Computed values

Task: estimate the r2SCAN result for Al2FeSe3S (P1, No. 1) (for T = 600 K).
Answer: frequency below which heat is carried (50%) 40 cm-1 and frequency below which heat is carried (90%) 88 cm-1

Task: estimate the r2SCAN+U result for FeYBa2O5 (P2_1/c, No. 14) (for T = 300 K).
Answer: frequency below which heat is carried (50%) 38 cm-1 and frequency below which heat is carried (90%) 171 cm-1

Task: estimate the r2SCAN+rVV10 result for In2BaSe2S2 (Cccm, No. 66) (for T = 300 K).
Answer: frequency below which heat is carried (50%) 30 cm-1 and frequency below which heat is carried (90%) 83 cm-1

Task: estimate the r2SCAN result for chalcopyrite MgSiAs2 (for T = 600 K).
Answer: frequency below which heat is carried (50%) 52 cm-1 and frequency below which heat is carried (90%) 122 cm-1

Q: What does r2SCAN give for WSrN3 (C2/m, No. 12) (for T = 600 K)?
A: The frequency below which heat is carried (50%) is 62 cm-1 and the frequency below which heat is carried (90%) is 182 cm-1.

Task: estimate the r2SCAN+rVV10 result for CuCdAlTe3 (Cm) (at 300 K).
Answer: frequency below which heat is carried (50%) 26 cm-1 and frequency below which heat is carried (90%) 76 cm-1

Task: estimate the r2SCAN result for PdSrTeO6 (P312, No. 149) (for T = 300 K).
Answer: frequency below which heat is carried (50%) 77 cm-1 and frequency below which heat is carried (90%) 210 cm-1

Q: What does r2SCAN give for TiSrO3 (P2_1/m, No. 11) (for T = 600 K)?
A: The frequency below which heat is carried (50%) is 62 cm-1 and the frequency below which heat is carried (90%) is 506 cm-1.